DFT results

NiV7 (I4/mmm); r²SCAN; avg. spin mag. moment per Ni integration sphere 0.18 Bohr magnetons
Ga2FeZr6 (P-62m); r²SCAN; avg. spin mag. moment per Fe integration sphere 1.41 Bohr magnetons